First-principles data

r2SCAN predicts that ordered ZnS₀.₆Se₀.₄ in Cm has a cell volume V of 415.3 Å³ and a number of atoms in the cell of 20.

PBEsol predicts that lanthanum aluminium oxide in I4/mcm has a cell volume V (Z = 4) of 215.7 Å³.

PET-MAD-S 1.6 (machine-learned potential) gives GeHf₂C₂Sn in Imm2 a cell volume V of 229.3 Å³, a number of atoms in the cell of 12 and a volume per atom of 19.11 Å³.

r2SCAN predicts that the Cs-Pt-Pb compound Cs₂Pt₃Pb₅ in P6/mmm has a cell volume V of 429.3 Å³ and a number of atoms in the cell of 10.

r2SCAN gives the nickel aluminum germanide Ni₆AlGe in P4/mmm a cell volume V of 87.92 Å³ and a number of formula units Z of 1.

PBEsol gives In₅NSb₄ in Cmmm a cell volume V of 495.6 Å³ and a number of formula units Z of 2.

r2SCAN predicts that magnesium monoxide in Fm3̄m has a cell volume V (Z = 4) of 74.32 Å³.

PET-MAD-S 1.6 (machine-learned potential) gives Ag4Zn2InGa in Cmmm a cell volume V of 273.9 Å³ and a number of formula units Z of 2.